r2SCAN run on monoclinic Ga₃Ca₂Ge (Cm) finished: mean distance from the Ge site to its 10 nearest neighbours = 3.015 Å